Calculated properties

formula & symmetry & case & functional & remark & result \\
\hline
Ir2TcW & Cmcm, orthorhombic & - & r2SCAN & - & dNN(Tc–Ir) 2.70 angstrom; dNN(W–Ir) 2.71 angstrom \\
Cr2Sc2Si2C & C2/m, monoclinic & - & r2SCAN & - & slope of ln(magnetic moment) vs. ln(volume) 6.26; bulk modulus 108 GPa \\
ZnAg2SiSSe3 & Cm, monoclinic & - & HSE06 & - & calculated smallest direct gap 1.650 eV \\
ordered Hf0.125Ti0.875N & Fm-3m, cubic & isolated Ni solute atom & r2SCAN & it replaces Hf; with a chemical potential of -2.08 eV for the replaced atom & enthalpy of solution from the pure element 1.82 eV \\
ordered InP0.4Sb0.6 & R3m, rhombohedral & - & HSE06 & - & formation enthalpy -0.21 eV per atom \\
In5AgY3 & P-62m, hexagonal & - & r2SCAN & - & reflectance at a wavelength of 450 nm 56 %; reflectance at a wavelength of 550 nm 51 %; reflectance at a wavelength of 633 nm 52 %; reflectance at a wavelength of 650 nm 53 % \\
LuGaO3 & P2/m, monoclinic & - & AM05 & - & effective mass of electrons 0.45 m_e \\
Y3IrO6 & R-3 & interstitial O & r2SCAN with HSE06 band edges & further charges may be stable & zero-phonon line (ZPL) for electron capture at q = -1 2.56 eV; reorganization energy for electron capture by the q = -1 defect 1.37 eV; Eem (radiative e⁻ capture, initial charge -1) 1.19 eV; photoluminescence linewidth at 300 K for recombination of a conduction-band electron with the defect in charge state -1 0.68 eV \\
hexagonal potassium silicofluoride & - & - & r2SCAN & - & phonon free energy Fph(50 K) 59 meV/atom; phonon free energy Fph(100 K) 56 meV/atom; phonon free energy Fph(200 K) 42 meV/atom; phonon free energy Fph(298 K) 21 meV/atom; phonon free energy Fph(600 K) -83 meV/atom; phonon free energy Fph(1000 K) -276 meV/atom \\
Si2CN4 & Aea2, orthorhombic & interstitial Si, in equilibrium with the phases into which the crystal would decompose & r2SCAN with HSE06 band edges & further charges may be stable & charge-state -2 formation energy (EF at the VB maximum) 14.43 eV \\
Ru3WTi4 & P4/mmm, tetragonal & - & MACE-MPA-0 (machine-learned potential) & - & average volume per atom 14.9 Å³/atom \\
Ni2Ti & Immm, orthorhombic & - & MEAM (force field) & doubtful: it relaxed to a cell whose proportions differ from the given one's by over 8% & average volume per atom 12.8 Å³/atom \\
Pd8YCaB2 & P6/mmm, hexagonal & - & r2SCAN & - & DOS(EF) 0.25 per eV per atom \\
HgRb2F5 & P4/mmm, tetragonal & on the lattice of Cs2HgF5 & PBEsol & without LO-TO splitting & highest optical phonon frequency at Γ 418 cm-1 \\
YSm3O4Br4 & I4mm, tetragonal & - & SevenNet-0 (machine-learned potential) & doubtful: it relaxed to a cell whose proportions differ from the given one's by over 8% & formation enthalpy -2.99 eV per atom \\
TaTiW2Co8 & P3m1 & - & r2SCAN & - & bulk modulus K 280 GPa \\
NiBa4SbO8 & Cmmm, orthorhombic & - & r2SCAN+U shifted to the HSE06 gap & - & calculated absorption threshold measured from the band-gap energy 0.12 eV; threshold energy for direct absorption of 10 per micrometer 2.32 eV; absorption coefficient at 589 nm from direct transitions 0.16 per μm; ideal solar conversion efficiency of a 0.5 micron thick PV cell without phonon-assisted absorption 18.4 % \\
Mn(SO4)2 (manganese disulfate) & C2/m, monoclinic & (010) facet, outermost layer 2 O, subsurface MnS2O4 & r2SCAN+U+rVV10 & - & calculated E_gap at the surface 1.99 eV \\
V2RuNiSn2 & I-42d & on the lattice of Ta2RuNiSn2 & MACE-MPA-0 (machine-learned potential) & without LO-TO splitting & highest optical phonon frequency at Γ 230 cm-1 \\
In3Pt2Co & P-3m1, trigonal & - & HSE06 & doubtful: it includes the strain energy of another functional's geometry & formation enthalpy -0.47 eV per atom \\
PtS (platinous sulfide) & P42/m, tetragonal & Cu substitutional on Pt (site 2 of 3), 1 in 16 & optB88-vdW & doubtful: it includes the strain energy of another functional's geometry & substitution energy E_sub 0.36 eV \\
RuZr5(100) & C2/m, monoclinic & 15.4 Å film & HSE06 & - & vacuum work function 3.29 eV \\
NiTiScSi2 & C2/m, monoclinic & - & r2SCAN & - & Ti quadrupolar coupling constant CQ (absolute value) 19.9 MHz; highest-frequency Ti NQR line 3.85 MHz; principal component of the electric field gradient at the nickel site 2.52 ×10²¹ V/m²; Ni quadrupolar asymmetry parameter ηQ 0.39; Ni quadrupolar coupling constant CQ (absolute value) 9.88 MHz; highest-frequency Ni NQR line 5.07 MHz \\
HfGeB2O6 & R-3, rhombohedral & - & r2SCAN & - & effective mass of electrons in the (001) plane 1.1 m_e; electron effective mass me* along the c direction 1.1 m_e \\